Computed values

Formula & Method & Remark & Cahill-Pohl lower limit to the thermal conductivity at 300 K [W/m·K] & Cahill–Pohl κ$_{min}$ in the high-temperature limit [W/m·K] & P-wave velocity V$_{P}$ [km/s] & Transverse sound speed c$_{T}$ [km/s] \\
\hline
(SiO$_{2}$)$_{0.675}$(B$_{2}$O$_{3}$)$_{0.238}$(Al$_{2}$O$_{3}$)$_{0.086}$ glass & r2SCAN+rVV10 & a learned potential made the glass; the cells have voids & 1.0 & 1.2 & 5.50 & 3.26 \\
(HfO$_{2}$)$_{0.61}$(Al$_{2}$O$_{3}$)$_{0.13}$(SrO)$_{0.26}$ glass & r2SCAN+rVV10 & a learned potential made the glass & 0.87 & 0.96 & 4.70 & 2.50 \\
Si$_{0.9}$Al$_{0.1}$O$_{0.134}$N$_{1.21}$ glass & r2SCAN+rVV10 & a learned potential made the glass & 1.6 & 2.3 & 9.73 & 5.61 \\
(B$_{2}$O$_{3}$)$_{0.408}$(GeO$_{2}$)$_{0.254}$(SiO$_{2}$)$_{0.254}$(ZnO)$_{0.085}$ glass & r2SCAN+rVV10 & a learned potential made the glass; the cells have voids & 0.78 & 0.83 & 4.00 & 2.33 \\
(Al$_{2}$O$_{3}$)$_{0.463}$(SiO$_{2}$)$_{0.374}$(K$_{2}$O)$_{0.163}$ glass & r2SCAN+rVV10 & a learned potential made the glass; the cells have voids & 1.0 & 1.2 & 5.79 & 3.32 \\
(Al$_{2}$O$_{3}$)$_{0.333}$(HfO$_{2}$)$_{0.667}$ glass & r2SCAN+rVV10 & a learned potential made the glass & 1.1 & 1.3 & 5.72 & 3.04 \\
27.4PbO·3.9Bi$_{2}$O$_{3}$·68.7SiO$_{2}$ glass & r2SCAN+rVV10 & a learned potential made the glass & 0.65 & 0.68 & 3.53 & 2.06 \\
Si$_{8}$B$_{9}$C$_{78}$N$_{5}$ glass (at.%, ρ = 3.133 g/cm³) & r2SCAN+rVV10 & a learned potential made the glass; the glass is under strong stress & 1.9 & 4.7 & 14.1 & 8.58 \\
(SnO$_{2}$)$_{0.708}$(Ga$_{2}$O$_{3}$)$_{0.124}$(ZnO)$_{0.169}$ glass & r2SCAN+rVV10 & a learned potential made the glass & 0.98 & 1.1 & 5.27 & 2.71 \\
(GeO$_{2}$)$_{0.78}$(PbO)$_{0.22}$ glass & r2SCAN+rVV10 & a learned potential made the glass & 0.57 & 0.60 & 3.19 & 1.76 \\
(Ta$_{2}$O$_{5}$)$_{0.418}$(HfO$_{2}$)$_{0.255}$(ZrO$_{2}$)$_{0.255}$(SiO$_{2}$)$_{0.071}$ glass & r2SCAN+rVV10 & a learned potential made the glass & 0.83 & 0.91 & 4.49 & 2.37 \\
As$_{19}$Se$_{81}$ glass (at.%) & r2SCAN+rVV10 & a learned potential made the glass; its conductivities tend to be high & 0.24 & 0.24 & 2.07 & 1.08 \\